Calculated properties

* hexagonal HfB2: BLYP volume of the conventional unit cell (Z = 1) 30.69 Å³, volume per atom 10.23 Å³
* Cs2PdTeO6 (P-3m1): PBEsol volume of the conventional unit cell 189.3 Å³, number of atoms in the cell 10
* Ca2Pd (I4/mmm): SCAN unit-cell volume 169.5 Å³, number of atoms in the cell 6
* In8Se7S (Pm): PET-OMAD-S+D3(BJ) (machine-learned potential) cell volume 431.7 Å³, number of formula units Z 1
* Ti2NH (R-3m): r2SCAN volume of the unit cell (hexagonal axes) 112.3 Å³, number of atoms in the cell 12, volume per atom 9.360 Å³
* Hf3NbC3N (Pm-3m): r2SCAN unit-cell volume (8 atoms) 95.28 Å³, volume per atom 11.91 Å³
* half-Heusler TiCoSb (F-43m): PET-MAD-S 1.6+D3(BJ) (machine-learned potential) unit cell volume 196.1 Å³, number of atoms in the cell 12
* LaNi4In (Cmmm): r2SCAN conventional cell volume (Z = 2) 189.7 Å³, volume per atom 15.81 Å³